Simulation summary

We ran r2SCAN+rVV10 on Bi2Te2S (R3m) and found that its root-mean-square displacement of bismuth along the c axis at 298 K is 0.134 Å, its r.m.s. amplitude of thermal vibration of Bi transverse to the c-axis at T = 298 K is 0.110 Å, its root-mean-square displacement of tellurium along the c axis at 298 K is 0.116 Å, its r.m.s. amplitude of thermal vibration of Te transverse to the c-axis at T = 298 K is 0.100 Å, its root-mean-square displacement of sulfur along the c axis at 298 K is 0.123 Å and its r.m.s. amplitude of thermal vibration of S transverse to the c-axis at T = 298 K is 0.107 Å.
We ran r2SCAN+rVV10 on Ba3GaS4Br (Pnma) and found that its rms displacement u_rms of Ba along [100] at T = 298 K is 0.115 Å, its u_rms(Ba) along b at 298 K is 0.102 Å, its root-mean-square displacement of barium along the c axis at 298 K is 0.118 Å, its rms displacement u_rms of Ga along [100] at T = 298 K is 0.100 Å, its u_rms(Ga) along b at 298 K is 0.089 Å and its root-mean-square displacement of gallium along the c axis at 298 K is 0.094 Å.
When PrRhO3 (Pnma) is calculated with DFT-r2SCAN, the rms displacement u_rms of Pr along [100] at T = 298 K is 0.067 Å, the u_rms(Pr) along b at 298 K is 0.067 Å, the root-mean-square displacement of praseodymium along the c axis at 298 K is 0.072 Å, the rms displacement u_rms of Rh along [100] at T = 298 K is 0.055 Å, the u_rms(Rh) along b at 298 K is 0.054 Å and the root-mean-square displacement of rhodium along the c axis at 298 K is 0.058 Å.
When Ba2NbN3 (C2/c) is calculated with DFT-r2SCAN, the rms displacement u_rms of Ba along [100] at T = 298 K is 0.107 Å, the u_rms(Ba) along b at 298 K is 0.095 Å, the root-mean-square displacement of barium along the c axis at 298 K is 0.097 Å, the rms displacement u_rms of Nb along [100] at T = 298 K is 0.070 Å, the u_rms(Nb) along b at 298 K is 0.077 Å and the root-mean-square displacement of niobium along the c axis at 298 K is 0.072 Å.
When YMgAl (P-62m) is calculated with DFT-r2SCAN, the root-mean-square displacement of yttrium along the c axis at 298 K is 0.084 Å, the r.m.s. amplitude of thermal vibration of Y transverse to the c-axis at T = 298 K is 0.090 Å, the root-mean-square displacement of magnesium along the c axis at 298 K is 0.101 Å, the r.m.s. amplitude of thermal vibration of Mg transverse to the c-axis at T = 298 K is 0.095 Å, the root-mean-square displacement of aluminum along the c axis at 298 K is 0.084 Å and the r.m.s. amplitude of thermal vibration of Al transverse to the c-axis at T = 298 K is 0.095 Å.
We ran DFT-r2SCAN on Mg5ZnN4 (Pmmn) and found that its rms displacement u_rms of N along [100] at T = 298 K is 0.072 Å, its u_rms(N) along b at 298 K is 0.079 Å and its root-mean-square displacement of nitrogen along the c axis at 298 K is 0.068 Å.
When Li2SiO3 (dilithium metasilicate) (Cmc2_1) is calculated with DFT-r2SCAN, the rms displacement u_rms of Li along [100] at T = 298 K is 0.104 Å, the u_rms(Li) along b at 298 K is 0.102 Å, the root-mean-square displacement of lithium along the c axis at 298 K is 0.113 Å, the rms displacement u_rms of Si along [100] at T = 298 K is 0.071 Å, the u_rms(Si) along b at 298 K is 0.065 Å and the root-mean-square displacement of silicon along the c axis at 298 K is 0.062 Å.
When Ba3FeRhO6 (R-3c) is calculated with r2SCAN+U, the root-mean-square displacement of oxygen along the c axis at 298 K is 0.085 Å and the r.m.s. amplitude of thermal vibration of O transverse to the c-axis at T = 298 K is 0.087 Å.